Computed values

## HfPtCu (Cmcm)
DFT (r2SCAN) results
resistivity times mean free path along worst axis: 30.4 ×10⁻¹⁶ Ω m²